Simulation summary

compound  space group  functional  volume of the conventional unit cell [Å³]  number of atoms in the cell
RbSe3  P-1  DFT-r2SCAN  537.2  16